Simulation summary

silicon monophosphide (space group No. 166) by r2SCAN+SOC -> valence-band spin splitting Δv 0.00 meV, spin-splitting coefficient αVB 0.00 eV Å, conduction-electron spin splitting 0.00 meV, CB spin-splitting coefficient α 0.00 eV Å
Cs2Ba2(CO3)3 (space group I213) by r2SCAN+SOC -> valence-band spin splitting Δv 0.00 meV, conduction-electron spin splitting 4 meV
Cd4OS3 (space group No. 31) by r2SCAN+SOC -> valence-band spin splitting Δv 0.00 meV, conduction-electron spin splitting 0.00 meV
Ca4PCl5 (space group C2/m) by r2SCAN+SOC -> valence-band spin splitting Δv 0.00 meV, spin-splitting coefficient αVB 0.00 eV Å, conduction-electron spin splitting 0.00 meV, CB spin-splitting coefficient α 0.00 eV Å
MoZnSr2O6 (space group No. 14) by r2SCAN+SOC -> valence-band spin splitting Δv 0.00 meV, spin-splitting coefficient αVB 0.00 eV Å, conduction-electron spin splitting 0.00 meV, CB spin-splitting coefficient α 0.00 eV Å
selenium monosulfide (space group No. 5) by r2SCAN+SOC -> valence-band spin splitting Δv 18 meV, conduction-electron spin splitting 40 meV, CB spin-splitting coefficient α 0.24 eV Å
ZnTe (space group P42/mnm) by r2SCAN+SOC -> valence-band spin splitting Δv 0.00 meV, spin-splitting coefficient αVB 0.00 eV Å, conduction-electron spin splitting 0.00 meV, CB spin-splitting coefficient α 0.00 eV Å
Zr3La4O12 (space group No. 2) by r2SCAN+SOC -> valence-band spin splitting Δv 0.00 meV, spin-splitting coefficient αVB 0.00 eV Å, conduction-electron spin splitting 0.00 meV, CB spin-splitting coefficient α 0.00 eV Å